DFT results

crystal & symmetry & functional & remark & result \\
\hline
Cd$_{4}$ZnSe$_{2}$Te$_{3}$ & No. 44 & Stillinger-Weber (force field) & - & unit cell volume 604.8 Å³; number of formula units Z 2 \\
Ti$_{5}$Te$_{4}$ & No. 87 & DFT (r2SCAN) & - & unit cell volume 390.6 Å³; number of formula units Z 2 \\
GaAlP$_{2}$ & No. 12 & r2SCAN+D4 & - & unit cell volume 327.9 Å³; number of formula units Z 4; volume per atom 20.50 Å³ \\
TaV$_{2}$SiC$_{4}$ & No. 156 & r2SCAN+SOC & - & unit cell volume 93.98 Å³; number of atoms in the cell 8 \\
fluorite-type PtAl2 & Fm-3m & DFT (PBE) & - & unit cell volume 214.1 Å³; number of formula units Z 4 \\
Al$_{7}$GaN$_{4}$P$_{4}$ & No. 1 & DFT (PBEsol) & doubtful: it relaxed to a cell whose proportions differ from the given one's by over 8% & unit cell volume 236.8 Å³; number of formula units Z 1 \\
LaTcSi & No. 198 & DFT (r2SCAN) & - & unit cell volume (12 atoms) 264.5 Å³ \\
RhSbAs & No. 14 & r2SCAN+rVV10 & - & unit cell volume (Z = 4) 234.2 Å³ \\
Hf3CuCo2 & P-3m1 & PET-OMat-S (machine-learned potential) & - & unit cell volume 192.4 Å³; number of atoms in the cell 12; volume per atom 16.04 Å³ \\
Sr$_{2}$PdLiN & No. 123 & PET-MAD-S 1.6 (machine-learned potential) & - & unit cell volume (Z = 1) 107.2 Å³; volume per atom 21.44 Å³ \\
Ti$_{2}$Mn$_{3}$Pt$_{5}$Sb$_{5}$ & No. 44 & DFT (r2SCAN) & - & unit cell volume 603.0 Å³; number of formula units Z 2; volume per atom 20.10 Å³ \\
Pd$_{5}$GaP & No. 123 & DFT (PBEsol) & - & unit cell volume (7 atoms) 101.3 Å³ \\
Fe2CoNi & Cmmm & DFT (PBE) & - & unit cell volume (Z = 2) 90.60 Å³ \\
MgZn$_{2}$O$_{3}$ & No. 71 & PET-OMAD-S (machine-learned potential) & - & unit cell volume 115.2 Å³; number of atoms in the cell 12 \\
Zr$_{2}$CSi & No. 59 & DFT (PBE) & - & unit cell volume 130.1 Å³; number of atoms in the cell 8; volume per atom 16.26 Å³ \\
Mo$_{3}$Al$_{8}$ & No. 12 & DFT (r2SCAN) & - & unit cell volume 328.0 Å³; number of atoms in the cell 22 \\